Simulation summary

DFT-r2SCAN predicts that Sr4Pt2Ag (space group R-3m) (remark: metallic, and in good metals electrons carry most of the heat) has a Pugh ratio (K/G) of 2.51, a longitudinal wave velocity of 2.98 km s⁻¹, a S-wave velocity VS of 1.52 km s⁻¹, a vm of 1.70 km s⁻¹, a θ_Debye of 165 K and a minimum lattice thermal conductivity κ_min of 0.35 W m-1 K-1.